Formula	Symmetry	Method	Result
hexagonal GdIr3B2	#191	DFT-PBEsol	electronic mean free path λ at T = 300 K weighted by contribution to the current 4.4 nm; current spin polarization (majority spin positive) -6 %
tetragonal GdSnO	#129	DFT-PBEsol	electronic mean free path λ at T = 300 K weighted by contribution to the current 8.0 nm; absolute spin polarisation of the current 0.0 %